{"compound": "non-crystalline (Si0.53Ge0.47)O2", "method": "r²SCAN with HSE06's shift", "remark": "a learned potential made the glass", "calculated optical band gap Eg from the Tauc plot [eV]": 5.744, "n (λ = 633 nm)": 1.522}
{"compound": "non-crystalline silicon-sulfur (24 at.% Si and 76 at.% S)", "method": "r²SCAN with HSE06's shift", "remark": "a learned potential made the glass; this method failed a lab check: Tauc gap, between like materials", "calculated optical band gap Eg from the Tauc plot [eV]": 3.046}